r2SCAN+rVV10 predicts that non-crystalline 47.3TiO2-21.2Y2O3-31.5ZrO2 (mol%) (remark: a learned potential made the glass; this method failed its lab check; its conductivities tend to be low) has a Allen-Feldman thermal conductivity (600 K) of 1.17 W/(m K).
r2SCAN+rVV10 gives non-crystalline 88.9ZnO-11.1Ga2O3 (mol%) (remark: a learned potential made the glass; this method failed its lab check; its conductivities tend to be low) a Allen-Feldman thermal conductivity (600 K) of 0.839 W/(m K).
r2SCAN+rVV10 gives non-crystalline 46In2O3-33.6SnO2-11.7SiO2-8.8WO3 (mol%) (remark: a learned potential made the glass; this method failed its lab check; its conductivities tend to be low) a Allen-Feldman thermal conductivity (600 K) of 0.795 W/(m K).
r2SCAN+rVV10 predicts that non-crystalline 42.9Ta2O5-57.1TiO2 (mol%) (remark: a learned potential made the glass; this method failed its lab check; its conductivities tend to be low) has a Allen-Feldman thermal conductivity (100 K) of 0.397 W/(m K), a Allen-Feldman thermal conductivity (150 K) of 0.558 W/(m K), a Allen-Feldman thermal conductivity (200 K) of 0.676 W/(m K), a Allen-Feldman thermal conductivity (250 K) of 0.764 W/(m K), a Allen-Feldman thermal conductivity (400 K) of 0.913 W/(m K) and a Allen-Feldman thermal conductivity (500 K) of 0.962 W/(m K).
r2SCAN+rVV10 predicts that non-crystalline Si47Te53 (remark: a learned potential made the glass; this method failed its lab check; its conductivities tend to be low) has a Allen-Feldman thermal conductivity (600 K) of 0.148 W/(m K).
r2SCAN+rVV10 gives non-crystalline 29.3In2O3-32.9SnO2-13.6Ga2O3-24.3WO3 (mol%) (remark: a learned potential made the glass; this method failed its lab check; its conductivities tend to be low) a Allen-Feldman thermal conductivity (600 K) of 0.811 W/(m K).
r2SCAN+rVV10 predicts that non-crystalline Sb20Se80 (remark: this method failed its lab check; its conductivities tend to be low) has a Allen-Feldman thermal conductivity (600 K) of 0.143 W/(m K).
r2SCAN+rVV10 predicts that non-crystalline Ge36S50Se14 (remark: a learned potential made the glass; this method failed its lab check; its conductivities tend to be low) has a Allen-Feldman thermal conductivity (100 K) of 0.170 W/(m K), a Allen-Feldman thermal conductivity (150 K) of 0.190 W/(m K), a Allen-Feldman thermal conductivity (200 K) of 0.201 W/(m K), a Allen-Feldman thermal conductivity (250 K) of 0.207 W/(m K), a Allen-Feldman thermal conductivity (400 K) of 0.215 W/(m K) and a Allen-Feldman thermal conductivity (500 K) of 0.217 W/(m K).
r2SCAN+rVV10 gives non-crystalline 56.1SnO2-26.6Ga2O3-17.3In2O3 (mol%) (remark: a learned potential made the glass; this method failed its lab check; its conductivities tend to be low) a Allen-Feldman thermal conductivity (600 K) of 0.965 W/(m K).
r2SCAN+rVV10 predicts that non-crystalline 60Ta2O5-40Nb2O5 (mol%) (remark: a learned potential made the glass; this method failed its lab check; its conductivities tend to be low) has a Allen-Feldman thermal conductivity (600 K) of 0.834 W/(m K).
r2SCAN+rVV10 gives non-crystalline 78Al2O3-22Y2O3 (mol%) (remark: a learned potential made the glass; this method failed its lab check; its conductivities tend to be low) a Allen-Feldman thermal conductivity (600 K) of 1.41 W/(m K).
r2SCAN+rVV10 gives non-crystalline Si68N32 (mass density 2.447 g cm⁻³) (remark: a learned potential made the glass; this method failed its lab check; its conductivities tend to be low) a Allen-Feldman thermal conductivity (600 K) of 0.955 W/(m K).
r2SCAN+rVV10 gives amorphous Hf77Si23 oxynitride with 25% N (remark: a learned potential made the glass; this method failed its lab check; its conductivities tend to be low) a Allen-Feldman thermal conductivity (600 K) of 0.878 W/(m K).
r2SCAN+rVV10 predicts that amorphous Ge15Te45Se40 (remark: a learned potential made the glass; this method failed its lab check; its conductivities tend to be low) has a Allen-Feldman thermal conductivity (600 K) of 0.128 W/(m K).
r2SCAN+rVV10 predicts that non-crystalline Sb44Te56 (remark: a learned potential made the glass; this method failed its lab check; its conductivities tend to be low) has a Allen-Feldman thermal conductivity (100 K) of 0.153 W/(m K), a Allen-Feldman thermal conductivity (150 K) of 0.160 W/(m K), a Allen-Feldman thermal conductivity (200 K) of 0.163 W/(m K), a Allen-Feldman thermal conductivity (250 K) of 0.164 W/(m K), a Allen-Feldman thermal conductivity (400 K) of 0.165 W/(m K) and a Allen-Feldman thermal conductivity (500 K) of 0.166 W/(m K).
r2SCAN+rVV10 gives non-crystalline Sb24Ge6Se70 (remark: a learned potential made the glass; this method failed its lab check; its conductivities tend to be low) a Allen-Feldman thermal conductivity (600 K) of 0.148 W/(m K).
r2SCAN+rVV10 gives non-crystalline 38.5Y2O3-25.4Al2O3-36.1HfO2 (mol%) (remark: a learned potential made the glass; this method failed its lab check; its conductivities tend to be low) a Allen-Feldman thermal conductivity (100 K) of 0.419 W/(m K), a Allen-Feldman thermal conductivity (150 K) of 0.588 W/(m K), a Allen-Feldman thermal conductivity (200 K) of 0.712 W/(m K), a Allen-Feldman thermal conductivity (250 K) of 0.800 W/(m K), a Allen-Feldman thermal conductivity (400 K) of 0.942 W/(m K) and a Allen-Feldman thermal conductivity (500 K) of 0.985 W/(m K).
r2SCAN+rVV10 predicts that non-crystalline As23Te41Se36 (remark: a learned potential made the glass; this method failed its lab check; its conductivities tend to be low) has a Allen-Feldman thermal conductivity (100 K) of 0.125 W/(m K), a Allen-Feldman thermal conductivity (150 K) of 0.130 W/(m K), a Allen-Feldman thermal conductivity (200 K) of 0.132 W/(m K), a Allen-Feldman thermal conductivity (250 K) of 0.133 W/(m K), a Allen-Feldman thermal conductivity (400 K) of 0.134 W/(m K) and a Allen-Feldman thermal conductivity (500 K) of 0.134 W/(m K).
r2SCAN+rVV10 gives non-crystalline Si59N36H5 (mass density 2.569 g cm⁻³) (remark: a learned potential made the glass; this method failed its lab check; its conductivities tend to be low) a Allen-Feldman thermal conductivity (100 K) of 0.435 W/(m K), a Allen-Feldman thermal conductivity (150 K) of 0.633 W/(m K), a Allen-Feldman thermal conductivity (200 K) of 0.764 W/(m K), a Allen-Feldman thermal conductivity (250 K) of 0.850 W/(m K), a Allen-Feldman thermal conductivity (400 K) of 0.982 W/(m K) and a Allen-Feldman thermal conductivity (500 K) of 1.02 W/(m K).
r2SCAN+rVV10 gives non-crystalline 48.1Al2O3-28.1TiO2-23.7HfO2 (mol%) (remark: a learned potential made the glass; this method failed its lab check; its conductivities tend to be low) a Allen-Feldman thermal conductivity (600 K) of 1.43 W/(m K).
r2SCAN+rVV10 predicts that non-crystalline Si0.71Mg0.29O0.437N0.849 (remark: a learned potential made the glass; this method failed its lab check; its conductivities tend to be low) has a Allen-Feldman thermal conductivity (600 K) of 1.58 W/(m K).
r2SCAN+rVV10 gives amorphous Ge28Se53S19 (remark: a learned potential made the glass; this method failed its lab check; its conductivities tend to be low) a Allen-Feldman thermal conductivity (600 K) of 0.146 W/(m K).
r2SCAN+rVV10 predicts that non-crystalline As23Te77 (remark: a learned potential made the glass; this method failed its lab check; its conductivities tend to be low) has a Allen-Feldman thermal conductivity (100 K) of 0.129 W/(m K), a Allen-Feldman thermal conductivity (150 K) of 0.133 W/(m K), a Allen-Feldman thermal conductivity (200 K) of 0.135 W/(m K), a Allen-Feldman thermal conductivity (250 K) of 0.136 W/(m K), a Allen-Feldman thermal conductivity (400 K) of 0.136 W/(m K) and a Allen-Feldman thermal conductivity (500 K) of 0.137 W/(m K).
r2SCAN+rVV10 gives non-crystalline Al0.92Hf0.08O0.616N0.616 (remark: a learned potential made the glass; this method failed its lab check; its conductivities tend to be low) a Allen-Feldman thermal conductivity (600 K) of 1.62 W/(m K).
r2SCAN+rVV10 gives non-crystalline Si35Ge31Se34 (remark: a learned potential made the glass; this method failed its lab check; its conductivities tend to be low) a Allen-Feldman thermal conductivity (600 K) of 0.249 W/(m K).
r2SCAN+rVV10 predicts that non-crystalline 46.9SnO2-38.9ZnO-14.3Ga2O3 (mol%) (remark: a learned potential made the glass; this method failed its lab check; its conductivities tend to be low) has a Allen-Feldman thermal conductivity (100 K) of 0.458 W/(m K), a Allen-Feldman thermal conductivity (150 K) of 0.607 W/(m K), a Allen-Feldman thermal conductivity (200 K) of 0.710 W/(m K), a Allen-Feldman thermal conductivity (250 K) of 0.781 W/(m K), a Allen-Feldman thermal conductivity (400 K) of 0.891 W/(m K) and a Allen-Feldman thermal conductivity (500 K) of 0.924 W/(m K).
r2SCAN+rVV10 gives amorphous Ge40S60 (remark: a learned potential made the glass; this method failed its lab check; its conductivities tend to be low) a Allen-Feldman thermal conductivity (100 K) of 0.192 W/(m K), a Allen-Feldman thermal conductivity (150 K) of 0.216 W/(m K), a Allen-Feldman thermal conductivity (200 K) of 0.230 W/(m K), a Allen-Feldman thermal conductivity (250 K) of 0.237 W/(m K), a Allen-Feldman thermal conductivity (400 K) of 0.247 W/(m K) and a Allen-Feldman thermal conductivity (500 K) of 0.250 W/(m K).
r2SCAN+rVV10 gives non-crystalline 67ZrO2-25HfO2-8SiO2 (mol%) (remark: a learned potential made the glass; this method failed its lab check; its conductivities tend to be low) a Allen-Feldman thermal conductivity (600 K) of 1.11 W/(m K).
r2SCAN+rVV10 predicts that non-crystalline 78SnO2-22SiO2 (mol%) (remark: a learned potential made the glass; this method failed its lab check; its conductivities tend to be low) has a Allen-Feldman thermal conductivity (600 K) of 0.769 W/(m K).
r2SCAN+rVV10 predicts that non-crystalline 41.7In2O3-25Ga2O3-33.3GeO2 (mol%) (remark: a learned potential made the glass; this method failed its lab check; its conductivities tend to be low) has a Allen-Feldman thermal conductivity (600 K) of 0.854 W/(m K).
r2SCAN+rVV10 predicts that amorphous Ga24Sb18Se33Te25 (remark: a learned potential made the glass; this method failed its lab check; its conductivities tend to be low) has a Allen-Feldman thermal conductivity (600 K) of 0.161 W/(m K).
r2SCAN+rVV10 predicts that non-crystalline 51HfO2-40ZrO2-9SrO (mol%) (remark: a learned potential made the glass; this method failed its lab check; its conductivities tend to be low) has a Allen-Feldman thermal conductivity (600 K) of 0.995 W/(m K).